## Ba-Mg-Bi compound Ba2MgBi2 (space group Cmc21)
r²SCAN+SOC results
remark: The undoped crystal's own electrons and holes change the coefficient by 10 μV/K or more up to 10¹⁸ per cm³ at 600 K and up to 10¹⁹ at 900 K, and the second set's often at heavier doping and lower temperature too. Those values hang on the gap, and on giving electrons and holes the same relaxation time. r2SCAN usually makes a gap too narrow. HSE06 gives these bands a gap of 0.47 eV
a-axis Seebeck coefficient αa (undoped, T = 600 K): -106 μV/K
a-axis Seebeck coefficient αa (undoped, T = 900 K): -107 μV/K
undoped b-axis Seebeck coefficient at 600 K: 54 μV/K
undoped b-axis Seebeck coefficient at 900 K: 107 μV/K

## BaSi7P10 (space group P1)
r²SCAN+SOC results
remark: The undoped crystal's own electrons and holes change the coefficient by 10 μV/K or more up to 10¹⁸ per cm³ at 900 K, and the second set's often at heavier doping and lower temperature too. Those values hang on the gap, and on giving electrons and holes the same relaxation time. r2SCAN usually makes a gap too narrow. HSE06 gives these bands a gap of 1.38 eV
undoped Seebeck coefficient at 600 K: -587 μV/K
undoped Seebeck coefficient at 900 K: -469 μV/K

## BeCu2Se4Si (space group I-42m)
HSE06+SOC results
a-axis Seebeck coefficient αa (undoped, T = 900 K): -389 μV/K
intrinsic Seebeck coefficient along the c axis at 900 K: 152 μV/K

## ordered In0.875Al0.125Sb (space group F-43m)
HSE06+SOC results
undoped Seebeck coefficient at 300 K: -502 μV/K
undoped Seebeck coefficient at 600 K: -241 μV/K
undoped Seebeck coefficient at 900 K: -161 μV/K

## InSTe (space group P21/c)
HSE06+SOC results
intrinsic Seebeck coefficient along the least conductive principal axis at 300 K: -798 μV/K
intrinsic Seebeck coefficient along the least conductive principal axis at 600 K: -474 μV/K
intrinsic Seebeck coefficient along the least conductive principal axis at 900 K: -363 μV/K

## silver copper tantalum telluride Ag2CuTaTe4 (space group P-42m)
HSE06+SOC results
undoped Seebeck coefficient at 900 K: 421 μV/K

## Ga7AlSb8 (space group F-43m)
r²SCAN+SOC results
remark: The undoped crystal's own electrons and holes change the coefficient by 10 μV/K or more up to 10¹⁸ per cm³ at 600 K and up to 10¹⁹ at 900 K, and the second set's often at heavier doping and lower temperature too. Those values, of which some even have their sign reversed, hang on the gap, and on giving electrons and holes the same relaxation time. r2SCAN usually makes a gap too narrow. HSE06 gives these bands a gap of 0.76 eV
undoped Seebeck coefficient at 300 K: -450 μV/K
undoped Seebeck coefficient at 600 K: -221 μV/K
undoped Seebeck coefficient at 900 K: -162 μV/K

## Ag2GeS2Se (space group Cmc21)
HSE06+SOC results
a-axis Seebeck coefficient αa (undoped, T = 900 K): -590 μV/K
undoped b-axis Seebeck coefficient at 900 K: -573 μV/K
intrinsic Seebeck coefficient along the c axis at 900 K: -562 μV/K

## strontium calcium aluminum arsenide Sr2CaAl2As4 (space group C2/m)
HSE06+SOC results
undoped Seebeck coefficient at 600 K: -239 μV/K
undoped Seebeck coefficient at 900 K: -180 μV/K

## chalcopyrite Sb2SiZn
HSE06+SOC results
a-axis Seebeck coefficient αa (undoped, T = 600 K): -43 μV/K
a-axis Seebeck coefficient αa (undoped, T = 900 K): -63 μV/K
intrinsic Seebeck coefficient along the c axis at 600 K: -107 μV/K
intrinsic Seebeck coefficient along the c axis at 900 K: -97 μV/K

## Cu2ZnIn2S5 (space group Cm)
r²SCAN+SOC results
remark: The undoped crystal's own electrons and holes change the coefficient by 10 μV/K or more up to 10¹⁹ per cm³ at 600 K and up to 10²⁰ at 900 K, and the second set's often at heavier doping and lower temperature too. Those values, of which some even have their sign reversed, hang on the gap, and on giving electrons and holes the same relaxation time. r2SCAN usually makes a gap too narrow. HSE06 gives these bands a gap of 1.17 eV
Seebeck coefficient S of the undoped material in its most conductive direction at 300 K: -123 μV/K
Seebeck coefficient S of the undoped material in its most conductive direction at 600 K: -45 μV/K
Seebeck coefficient S of the undoped material in its most conductive direction at 900 K: -30 μV/K
zero-doping Seebeck coefficient at 300 K in the second most conductive principal direction: -450 μV/K
zero-doping Seebeck coefficient at 600 K in the second most conductive principal direction: -249 μV/K
zero-doping Seebeck coefficient at 900 K in the second most conductive principal direction: -192 μV/K

## GeO4Ti (space group Cmmm)
r²SCAN+SOC results
undoped Seebeck coefficient at 900 K: -369 μV/K

## strontium magnesium phosphide Sr2Mg2P3 (space group C2/m)
HSE06+SOC results
Seebeck coefficient S of the undoped material in its most conductive direction at 600 K: 58 μV/K
Seebeck coefficient S of the undoped material in its most conductive direction at 900 K: 38 μV/K
zero-doping Seebeck coefficient at 600 K in the second most conductive principal direction: -409 μV/K
zero-doping Seebeck coefficient at 900 K in the second most conductive principal direction: -313 μV/K
intrinsic Seebeck coefficient along the least conductive principal axis at 900 K: -222 μV/K

## tungsten molybdenum telluride WMo2Te6 (space group P3m1)
r²SCAN+SOC results
remark: The undoped crystal's own electrons and holes change the coefficient by 10 μV/K or more up to 10¹⁸ per cm³ at 600 K and up to 10¹⁹ at 900 K, and the second set's often at heavier doping and lower temperature too. Those values hang on the gap, and on giving electrons and holes the same relaxation time. r2SCAN usually makes a gap too narrow. HSE06 gives these bands a gap of 0.87 eV
undoped Seebeck coefficient at 600 K: 19 μV/K

## praseodymium phosphide PrP5 (space group P21/m)
r²SCAN+SOC results
remark: The undoped crystal's own electrons and holes change the coefficient by 10 μV/K or more up to 10¹⁸ per cm³ at 300 K, up to 10²⁰ at 600 K and up to 10²⁰ at 900 K, and the second set's often at heavier doping and lower temperature too. Those values, of which some even have their sign reversed, hang on the gap, and on giving electrons and holes the same relaxation time. r2SCAN usually makes a gap too narrow. In the DFT code and without spin-orbit coupling, HSE06 gives these bands a gap of 0.53 eV
Seebeck coefficient S of the undoped material in its most conductive direction at 300 K: 22 μV/K
Seebeck coefficient S of the undoped material in its most conductive direction at 600 K: -5 μV/K
Seebeck coefficient S of the undoped material in its most conductive direction at 900 K: -22 μV/K
zero-doping Seebeck coefficient at 300 K in the second most conductive principal direction: -268 μV/K
zero-doping Seebeck coefficient at 600 K in the second most conductive principal direction: -196 μV/K
zero-doping Seebeck coefficient at 900 K in the second most conductive principal direction: -164 μV/K

## Ag9BS6 (space group P1)
HSE06+SOC results
Seebeck coefficient S of the undoped material in its most conductive direction at 900 K: -568 μV/K
zero-doping Seebeck coefficient at 900 K in the second most conductive principal direction: -527 μV/K
intrinsic Seebeck coefficient along the least conductive principal axis at 900 K: -546 μV/K

## zinc phosphide ZnP4 (space group P41212)
r²SCAN+SOC results
remark: The undoped crystal's own electrons and holes change the coefficient by 10 μV/K or more up to 10¹⁸ per cm³ at 900 K, and the second set's often at heavier doping and lower temperature too. Those values hang on the gap, and on giving electrons and holes the same relaxation time. r2SCAN usually makes a gap too narrow. HSE06 gives these bands a gap of 1.55 eV
undoped Seebeck coefficient at 600 K: 164 μV/K
undoped Seebeck coefficient at 900 K: 64 μV/K

## Mo-Zn compound MoZn7 (space group Fm-3m)
r²SCAN+SOC results
remark: The undoped crystal's own electrons and holes change the coefficient by 10 μV/K or more up to 10²¹ per cm³ at 300 K, up to 10²¹ at 600 K and up to 10²¹ at 900 K, and the second set's often at heavier doping and lower temperature too. Those values hang on the overlap, and on giving electrons and holes the same relaxation time. HSE06 gives these bands no gap
undoped Seebeck coefficient at 300 K: 2 μV/K
undoped Seebeck coefficient at 600 K: 4 μV/K
undoped Seebeck coefficient at 900 K: 4 μV/K

## holmium copper germanide HoCuGe (space group P63/mmc)
r²SCAN+SOC results
remark: The undoped crystal's own electrons and holes change the coefficient by 10 μV/K or more up to 10²¹ per cm³ at 300 K, up to 10²¹ at 600 K and up to 10²¹ at 900 K, and the second set's often at heavier doping and lower temperature too. Those values, of which some even have their sign reversed, hang on the overlap, and on giving electrons and holes the same relaxation time. r2SCAN can close a real gap. In the DFT code and without spin-orbit coupling, HSE06 gives these bands no gap
a-axis Seebeck coefficient αa (undoped, T = 300 K): -15 μV/K
a-axis Seebeck coefficient αa (undoped, T = 600 K): -26 μV/K
a-axis Seebeck coefficient αa (undoped, T = 900 K): -31 μV/K
intrinsic Seebeck coefficient along the c axis at 300 K: -5 μV/K
intrinsic Seebeck coefficient along the c axis at 600 K: -22 μV/K
intrinsic Seebeck coefficient along the c axis at 900 K: -41 μV/K

## Cu2HgSe2SiTe2 (space group C2)
HSE06+SOC results
undoped Seebeck coefficient at 600 K: -341 μV/K
undoped Seebeck coefficient at 900 K: -262 μV/K

## Ba2Cu3P4 (space group Ibam)
HSE06+SOC results
intrinsic Seebeck coefficient along the c axis at 300 K: -4 μV/K
intrinsic Seebeck coefficient along the c axis at 600 K: -2 μV/K
intrinsic Seebeck coefficient along the c axis at 900 K: 0 μV/K

## Mo2Se2Te4W (space group P3m1)
r²SCAN+SOC results
remark: The undoped crystal's own electrons and holes change the coefficient by 10 μV/K or more up to 10¹⁹ per cm³ at 600 K and up to 10²⁰ at 900 K, and the second set's often at heavier doping and lower temperature too. Those values, of which some even have their sign reversed, hang on the gap, and on giving electrons and holes the same relaxation time. r2SCAN usually makes a gap too narrow. HSE06 gives these bands a gap of 0.71 eV
a-axis Seebeck coefficient αa (undoped, T = 300 K): -390 μV/K
a-axis Seebeck coefficient αa (undoped, T = 600 K): -256 μV/K
a-axis Seebeck coefficient αa (undoped, T = 900 K): -206 μV/K

## Cu3Se2TaTe2 (space group Cmm2)
r²SCAN+SOC results
a-axis Seebeck coefficient αa (undoped, T = 900 K): 264 μV/K
undoped b-axis Seebeck coefficient at 900 K: 248 μV/K
intrinsic Seebeck coefficient along the c axis at 900 K: 187 μV/K

## silver bismuth oxide Ag2BiO3 (space group Pnn2)
r²SCAN+SOC results
remark: The undoped crystal's own electrons and holes change the coefficient by 10 μV/K or more up to 10¹⁹ per cm³ at 900 K, and the second set's often at heavier doping and lower temperature too. Those values hang on the gap, and on giving electrons and holes the same relaxation time. r2SCAN usually makes a gap too narrow. HSE06 gives these bands a gap of 1.50 eV
undoped Seebeck coefficient at 600 K: 336 μV/K
undoped Seebeck coefficient at 900 K: 241 μV/K